AlSrSi5 [Pnma, no. 62]
functional: r2SCAN, from the Fermi surface
mean plasma frequency: 3.60 eV

IrCaSi3 [I4mm, no. 107]
functional: r2SCAN, from the Fermi surface
mean plasma frequency: 4.39 eV